tetragonal GeSi5N8 [I-4] was studied in GFN1-xTB (tight binding), where its volume of the conventional unit cell (28 atoms) equals 298.2 Å³.

BaGa2Si2O8 [C2/c] was studied in r2SCAN+D3, where its volume of the conventional unit cell equals 1520 Å³ and its number of formula units Z equals 8.

tetragonal B4PAsSb2 [I-42m] was studied in DFT (LDA), where its volume of the conventional unit cell equals 237.5 Å³, its number of formula units Z equals 2 and its volume per atom equals 14.84 Å³.

cubic intermetallic WIr3 [Pm-3m] was studied in DFT (r2SCAN), where its volume of the conventional unit cell (Z = 1) equals 57.94 Å³ and its volume per atom equals 14.49 Å³.

Within DFT-PBE, tetragonal tantalum chromium cobalt boride (Ta2CrCo5B2) [P4/mbm] is found to have a volume of the conventional unit cell (20 atoms) of 219.8 Å³.

Within PET-OMAD-S (machine-learned potential), rocksalt BaO is found to have a volume of the conventional unit cell of 167.3 Å³ and a number of formula units Z of 4.

B4 ZnO was studied in DFT (LDA), where its volume of the conventional unit cell (4 atoms) equals 45.76 Å³ and its volume per atom equals 11.44 Å³.

Within hybrid DFT (HSE06), orthorhombic intermetallic BaPdBi2 [Cmcm] is found to have a volume of the conventional unit cell (16 atoms) of 492.7 Å³.

trigonal scandium aluminum nitride (ScAlN2) [P3m1] was studied in DFT (r2SCAN), where its volume of the conventional unit cell equals 49.61 Å³ and its number of formula units Z equals 1.

rhombohedral indium gallium telluride (InGaTe2) [R-3m] was studied in PET-MAD-S 1.6 (machine-learned potential), where its volume of the conventional unit cell (hexagonal axes) equals 332.7 Å³, its number of formula units Z equals 3 and its volume per atom equals 27.73 Å³.

Within r2SCAN+U, triclinic nickel zirconium oxide (Ni2ZrO4) [P1] is found to have a volume of the conventional unit cell of 828.5 Å³ and a number of atoms in the cell of 77.

Within DFT (r2SCAN), monoclinic intermetallic La2RhSn2 [C2/m] is found to have a volume of the conventional unit cell of 566.2 Å³ and a number of formula units Z of 4.